DFT results

In1 Pd3 Pt2 [#11] | r2SCAN | imaginary dielectric function ε_2 (interband only) at 0.5 eV 117 | imaginary dielectric function ε_2 (interband only) at 0.75 eV 67 | imaginary dielectric function ε_2 (interband only) at 1 eV 43 | imaginary dielectric function ε_2 (interband only) at 1.25 eV 34 | imaginary dielectric function ε_2 (interband only) at 1.5 eV 28 | imaginary dielectric function ε_2 (interband only) at 2 eV 19
Ge2 La6 P1 Te3 [#12] | r2SCAN+rVV10 | imaginary dielectric function ε_2 (interband only) at 0.5 eV 0.79 | imaginary dielectric function ε_2 (interband only) at 0.75 eV 1.4 | imaginary dielectric function ε_2 (interband only) at 1 eV 6.3 | imaginary dielectric function ε_2 (interband only) at 1.25 eV 9.1 | imaginary dielectric function ε_2 (interband only) at 1.5 eV 9.0 | imaginary dielectric function ε_2 (interband only) at 2 eV 5.8
Cu2 Ru1 Zn5 [#139] | r2SCAN | imaginary dielectric function ε_2 (interband only) at 0.5 eV 72 | imaginary dielectric function ε_2 (interband only) at 0.75 eV 35 | imaginary dielectric function ε_2 (interband only) at 1 eV 28 | imaginary dielectric function ε_2 (interband only) at 1.25 eV 24 | imaginary dielectric function ε_2 (interband only) at 1.5 eV 18 | imaginary dielectric function ε_2 (interband only) at 2 eV 18
Ba2 Sn1 Zn3 [#69] | r2SCAN | imaginary dielectric function ε_2 (interband only) at 3 eV 8.9 | imaginary dielectric function ε_2 (interband only) at 5 eV 5.2
Cu1 Ni1 [#65] | r2SCAN | imaginary dielectric function ε_2 (interband only) at 0.5 eV 74 | imaginary dielectric function ε_2 (interband only) at 0.75 eV 50 | imaginary dielectric function ε_2 (interband only) at 1 eV 33 | imaginary dielectric function ε_2 (interband only) at 1.25 eV 28 | imaginary dielectric function ε_2 (interband only) at 1.5 eV 24 | imaginary dielectric function ε_2 (interband only) at 2 eV 18
Y2RhGa6 [P-3m1] | r2SCAN | imaginary dielectric function ε_2 (interband only) at 3 eV 17 | imaginary dielectric function ε_2 (interband only) at 5 eV 9.8
Ca2 Ir1 Ru1 Si2 [#115] | r2SCAN | imaginary dielectric function ε_2 (interband only) at 3 eV 8.9 | imaginary dielectric function ε_2 (interband only) at 5 eV 6.4
Ba1 Cu3 Te3 [#176] | r2SCAN+rVV10 | imaginary dielectric function ε_2 (interband only) at 0.5 eV 14 | imaginary dielectric function ε_2 (interband only) at 0.75 eV 12 | imaginary dielectric function ε_2 (interband only) at 1 eV 5.5 | imaginary dielectric function ε_2 (interband only) at 1.25 eV 3.2 | imaginary dielectric function ε_2 (interband only) at 1.5 eV 2.4 | imaginary dielectric function ε_2 (interband only) at 2 eV 1.0
Mo1 Pt3 [#59] | r2SCAN | imaginary dielectric function ε_2 (interband only) at 0.5 eV 58 | imaginary dielectric function ε_2 (interband only) at 0.75 eV 56 | imaginary dielectric function ε_2 (interband only) at 1 eV 57 | imaginary dielectric function ε_2 (interband only) at 1.25 eV 51 | imaginary dielectric function ε_2 (interband only) at 1.5 eV 51 | imaginary dielectric function ε_2 (interband only) at 2 eV 47
Sc1 Zn1 Zr2 [#71] | r2SCAN | imaginary dielectric function ε_2 (interband only) at 0.5 eV 70 | imaginary dielectric function ε_2 (interband only) at 0.75 eV 34 | imaginary dielectric function ε_2 (interband only) at 1 eV 28 | imaginary dielectric function ε_2 (interband only) at 1.25 eV 31 | imaginary dielectric function ε_2 (interband only) at 1.5 eV 30 | imaginary dielectric function ε_2 (interband only) at 2 eV 22
Nb4AgAu5 [P4/mmm] | r2SCAN | imaginary dielectric function ε_2 (interband only) at 0.5 eV 85 | imaginary dielectric function ε_2 (interband only) at 0.75 eV 56 | imaginary dielectric function ε_2 (interband only) at 1 eV 36 | imaginary dielectric function ε_2 (interband only) at 1.25 eV 33 | imaginary dielectric function ε_2 (interband only) at 1.5 eV 26 | imaginary dielectric function ε_2 (interband only) at 2 eV 17
Au2 Sn3 Sr2 [#63] | r2SCAN | imaginary dielectric function ε_2 (interband only) at 0.5 eV 25 | imaginary dielectric function ε_2 (interband only) at 0.75 eV 23 | imaginary dielectric function ε_2 (interband only) at 1 eV 19 | imaginary dielectric function ε_2 (interband only) at 1.25 eV 16 | imaginary dielectric function ε_2 (interband only) at 1.5 eV 20 | imaginary dielectric function ε_2 (interband only) at 2 eV 21
In2 Pd8 Te1 [#123] | r2SCAN | imaginary dielectric function ε_2 (interband only) at 0.5 eV 34 | imaginary dielectric function ε_2 (interband only) at 0.75 eV 61 | imaginary dielectric function ε_2 (interband only) at 1 eV 62 | imaginary dielectric function ε_2 (interband only) at 1.25 eV 63 | imaginary dielectric function ε_2 (interband only) at 1.5 eV 43 | imaginary dielectric function ε_2 (interband only) at 2 eV 21
Ba4NiZn3 [Pmm2] | r2SCAN | imaginary dielectric function ε_2 (interband only) at 3 eV 5.0 | imaginary dielectric function ε_2 (interband only) at 5 eV 3.0
Sr2CaAgN [P4/mmm] | r2SCAN+rVV10 | imaginary dielectric function ε_2 (interband only) at 3 eV 9.0 | imaginary dielectric function ε_2 (interband only) at 5 eV 3.0
As2 Hf3 P2 Ti1 [#156] | r2SCAN | imaginary dielectric function ε_2 (interband only) at 0.5 eV 50 | imaginary dielectric function ε_2 (interband only) at 0.75 eV 42 | imaginary dielectric function ε_2 (interband only) at 1 eV 36 | imaginary dielectric function ε_2 (interband only) at 1.25 eV 29 | imaginary dielectric function ε_2 (interband only) at 1.5 eV 21 | imaginary dielectric function ε_2 (interband only) at 2 eV 18
C6 La1 Y2 [#12] | r2SCAN | imaginary dielectric function ε_2 (interband only) at 3 eV 0.90 | imaginary dielectric function ε_2 (interband only) at 5 eV 2.4
Ca2 Ga2 Rh1 [#12] | r2SCAN | imaginary dielectric function ε_2 (interband only) at 3 eV 7.6 | imaginary dielectric function ε_2 (interband only) at 5 eV 4.1
Ir3 Mg2 Ti1 [#65] | r2SCAN | imaginary dielectric function ε_2 (interband only) at 3 eV 19 | imaginary dielectric function ε_2 (interband only) at 5 eV 9.8
La5As4S [Immm] | r2SCAN+rVV10 | imaginary dielectric function ε_2 (interband only) at 0.5 eV 1.0 | imaginary dielectric function ε_2 (interband only) at 0.75 eV 0.37 | imaginary dielectric function ε_2 (interband only) at 1 eV 0.23 | imaginary dielectric function ε_2 (interband only) at 1.25 eV 0.58 | imaginary dielectric function ε_2 (interband only) at 1.5 eV 2.4 | imaginary dielectric function ε_2 (interband only) at 2 eV 7.4
Ni1 Si1 Y1 [#187] | r2SCAN | imaginary dielectric function ε_2 (interband only) at 3 eV 3.7 | imaginary dielectric function ε_2 (interband only) at 5 eV 7.9
Ni1 Se1 Te1 [#156] | r2SCAN+rVV10 | imaginary dielectric function ε_2 (interband only) at 0.5 eV 57 | imaginary dielectric function ε_2 (interband only) at 0.75 eV 47 | imaginary dielectric function ε_2 (interband only) at 1 eV 33 | imaginary dielectric function ε_2 (interband only) at 1.25 eV 37 | imaginary dielectric function ε_2 (interband only) at 1.5 eV 35 | imaginary dielectric function ε_2 (interband only) at 2 eV 25
Pt2Zn3 [C2/m] | r2SCAN | imaginary dielectric function ε_2 (interband only) at 0.5 eV 31 | imaginary dielectric function ε_2 (interband only) at 0.75 eV 22 | imaginary dielectric function ε_2 (interband only) at 1 eV 22 | imaginary dielectric function ε_2 (interband only) at 1.25 eV 17 | imaginary dielectric function ε_2 (interband only) at 1.5 eV 13 | imaginary dielectric function ε_2 (interband only) at 2 eV 13
Rh6In2Sn3B2 [P-62m] | r2SCAN | imaginary dielectric function ε_2 (interband only) at 0.5 eV 37 | imaginary dielectric function ε_2 (interband only) at 0.75 eV 33 | imaginary dielectric function ε_2 (interband only) at 1 eV 44 | imaginary dielectric function ε_2 (interband only) at 1.25 eV 30 | imaginary dielectric function ε_2 (interband only) at 1.5 eV 23 | imaginary dielectric function ε_2 (interband only) at 2 eV 17
Cr4 Mo1 Pt1 [#216] | r2SCAN | imaginary dielectric function ε_2 (interband only) at 3 eV 25 | imaginary dielectric function ε_2 (interband only) at 5 eV 13
Au1 Ba2 Ge4 Pd3 [#115] | r2SCAN | imaginary dielectric function ε_2 (interband only) at 0.5 eV 65 | imaginary dielectric function ε_2 (interband only) at 0.75 eV 48 | imaginary dielectric function ε_2 (interband only) at 1 eV 32 | imaginary dielectric function ε_2 (interband only) at 1.25 eV 21 | imaginary dielectric function ε_2 (interband only) at 1.5 eV 22 | imaginary dielectric function ε_2 (interband only) at 2 eV 11
Al1 As4 Ca2 Ni3 [#115] | r2SCAN | imaginary dielectric function ε_2 (interband only) at 0.5 eV 43 | imaginary dielectric function ε_2 (interband only) at 0.75 eV 19 | imaginary dielectric function ε_2 (interband only) at 1 eV 17 | imaginary dielectric function ε_2 (interband only) at 1.25 eV 8.9 | imaginary dielectric function ε_2 (interband only) at 1.5 eV 8.0 | imaginary dielectric function ε_2 (interband only) at 2 eV 10
As2 Ga2 Sr1 [#166] | r2SCAN+rVV10 | imaginary dielectric function ε_2 (interband only) at 3 eV 14 | imaginary dielectric function ε_2 (interband only) at 5 eV 16
Hf2 Mo3 Si1 [#194] | r2SCAN | imaginary dielectric function ε_2 (interband only) at 3 eV 22 | imaginary dielectric function ε_2 (interband only) at 5 eV 9.2
Ga6 Gd2 Tc1 [#225] | r2SCAN | imaginary dielectric function ε_2 (interband only) at 3 eV 18 | imaginary dielectric function ε_2 (interband only) at 5 eV 12
As4 P1 Se3 Y8 [#166] | r2SCAN | imaginary dielectric function ε_2 (interband only) at 3 eV 8.3 | imaginary dielectric function ε_2 (interband only) at 5 eV 8.9
Ir3 Mg2 Zn3 [#38] | r2SCAN | imaginary dielectric function ε_2 (interband only) at 0.5 eV 52 | imaginary dielectric function ε_2 (interband only) at 0.75 eV 59 | imaginary dielectric function ε_2 (interband only) at 1 eV 44 | imaginary dielectric function ε_2 (interband only) at 1.25 eV 32 | imaginary dielectric function ε_2 (interband only) at 1.5 eV 24 | imaginary dielectric function ε_2 (interband only) at 2 eV 14